Simulation summary

m-hafnium dioxide, complex formed by H in an interstitial position and an O monovacancy | r2SCAN meta-GGA (remark: the atom fills the vacancy) | metastable (+2/+1) level relative to the valence band maximum: 0.15 eV | metastable (+1/0) level relative to the valence band maximum: 4.45 eV | metastable (0/-1) level relative to the valence band maximum: 4.28 eV